First-principles data

- La-Cu-Au compound La10CuAu in I4/mmm: SevenNet-l3i5 (machine-learned potential) (remark: doubtful: it relaxed to a cell whose proportions differ from the given one's by over 8%) cell volume (Z = 2) 807.2 Å³